PBEsol run on GaCs4I5 (I4) finished: cell volume per atom = 51 Å^3/atom
r2SCAN run on NaAg2IrCl8 (P2/m) finished: Curie-Weiss temperature θCW = 118 K